Compound & Symmetry & Theory & Volume of the conventional unit cell (Z = 1) [Å³] & Volume per atom [Å³] \\
\hline
TiFeIr4Zn2 & P4/mmm & r2SCAN & 110.0 & 13.75 \\